DFT results

| Compound | Symmetry | System | Method | Remark | Result |
|---|---|---|---|---|---|
| ordered In₀.₇₅Al₀.₂₅P | P-43m, No. 215 | V_P | DFT-HSE06 | further charges may be stable | charge-state transition level (+3/+1) referenced to the VBM 0.33 eV; charge-state transition level (+3/+1) under the CBM 1.67 eV; charge-state transition level (+1/-1) referenced to the VBM 1.31 eV; charge-state transition level (+1/-1) under the CBM 0.69 eV |
| defect chalcopyrite HgIn₂Se₄ | - | positive charge carriers (holes) | HSE06 + spin-orbit coupling | - | maximum PF/τ at 300 K with a Seebeck coefficient of at least 100 μV/K in magnitude 6.8 ×10¹⁰ W/(m K² s) |
| Mg1 O1 | Fm-3m, No. 225 | Crᵢ, Δμ at the growth limit of lowest defect ΔHf | r2SCAN with HSE06 band edges | - | energy of formation for net charge +3 with the electron chemical potential at the VBM -1.12 eV; energy of formation for net charge +2 with the electron chemical potential at the VBM 1.95 eV; energy of formation for net charge +1 with the electron chemical potential at the VBM 5.69 eV; energy of formation for net charge 0 with the electron chemical potential at the VBM 11.44 eV; energy of formation for net charge -1 with the electron chemical potential at the VBM 18.44 eV |
| ScAlN₂(100) [wurtzite (11-20)]/Cu₃AsS₄(010) junction, lattice match 2 | - | - | r2SCAN+rVV10 | - | work of separation 1.22 J/m^2; minimum interfacial distance 1.87 Å; interface dipole potential step ΔV -1.74 eV |